BaAl2As2O7 (space group Cm); r²SCAN; crystal density: 3.50 g/cc; E_compound − E_competing phases: 56 meV/atom; E_coh per atom: 5.39 eV per atom
tetragonal SrRuSn₄ (space group I4/mcm); r²SCAN; crystal density: 6.86 g/cc; E_compound − E_competing phases: 74 meV/atom; E_coh per atom: 3.82 eV per atom; DOS at E_F: 0.34 per eV per atom
tetragonal Ni₆AlSe₂ (space group I4̄m2), spin-unpolarized; PBE; crystal density: 7.14 g/cc; E_coh per atom: 4.43 eV per atom; DOS at E_F: 0.64 per eV per atom
orthorhombic RbLi₂Br₃ (space group Cmc2₁); r2SCAN+rVV10; crystal density: 3.31 g/cc; E_coh per atom: 3.21 eV per atom
tetragonal PaAl₂ (space group I4₁/amd); r²SCAN; crystal density: 8.07 g/cc; E_compound − E_competing phases: 144 meV/atom; E_coh per atom: 4.72 eV per atom; DOS at E_F: 0.96 per eV per atom
monoclinic Bi₂FeCrO₆ (space group C2/m); r2SCAN+U; crystal density: 7.48 g/cc
hexagonal KPt₃P₄ (space group P6/mmm); r²SCAN; crystal density: 6.74 g/cc; E_coh per atom: 4.47 eV per atom; DOS at E_F: 0.40 per eV per atom
monoclinic MnCrVSe₃ (space group Cc); r²SCAN; crystal density: 5.73 g/cc; E_coh per atom: 4.02 eV per atom
rhombohedral La₂CTe (space group R3̄m); r2SCAN+rVV10; crystal density: 6.44 g/cc; E_coh per atom: 5.66 eV per atom
B1 CaTe; r2SCAN+rVV10; crystal density: 4.35 g/cc; E_compound − E_competing phases: -998 meV/atom; E_coh per atom: 4.29 eV per atom [experiment: density = 4.33 g/cm³ (B1), cohesive energy = 662 kJ/mol, or 3.43 eV per atom (heats of formation)]
AgAlS2 (space group P3m1); r2SCAN+rVV10; crystal density: 4.56 g/cc; E_compound − E_competing phases: 54 meV/atom; E_coh per atom: 4.11 eV per atom [experiment: AgAlS2 (chalcopyrite, I-42d): density = 3.94 g/cm³]
Li2MgTiO4 (space group P4/nmm); r²SCAN; crystal density: 3.54 g/cc; E_compound − E_competing phases: 24 meV/atom; E_coh per atom: 5.49 eV per atom
EuMo6S8 (space group R-3); r²SCAN; crystal density: 5.78 g/cc; E_compound − E_competing phases: -45 meV/atom; E_coh per atom: 5.03 eV per atom; DOS at E_F: 0.73 per eV per atom
tetragonal LiMg₄InSn (space group P4/mmm); PBEsol; crystal density: 3.52 g/cc; DOS at E_F: 0.27 per eV per atom
RhI2Cl (space group C2/m); r2SCAN+rVV10; crystal density: 5.50 g/cc; E_compound − E_competing phases: 13 meV/atom; E_coh per atom: 3.05 eV per atom
NpPd2Si2 (space group I4/mmm); r²SCAN; crystal density: 9.65 g/cc; E_compound − E_competing phases: -67 meV/atom; E_coh per atom: 5.22 eV per atom; DOS at E_F: 0.56 per eV per atom